DFT results

r²SCAN run on rhombohedral LiYSe2 (space group R-3m, no. 166) finished: m* of holes parallel to the (001) plane = 1.9 mₑ, hole mass parallel to the c-axis = 0.35 mₑ
r2SCAN+rVV10 run on orthorhombic Cs2ReO3Cl3 (space group Pnma, no. 62) finished: b-axis hole mass m_h,b = 0.71 mₑ
r²SCAN run on monoclinic Na2MnNpSe4 (space group P2/m, no. 10) finished: b-axis hole mass m_h,b = 0.75 mₑ, hole effective mass along a direction 3° from [101] = 1.5 mₑ, hole effective mass along a direction 7° from [10−1] = 34 mₑ
r²SCAN run on BaAlF5 (space group P212121) finished: a-axis hole effective mass = 9.2 mₑ, b-axis hole mass m_h,b = 21 mₑ, hole mass parallel to the c-axis = 22 mₑ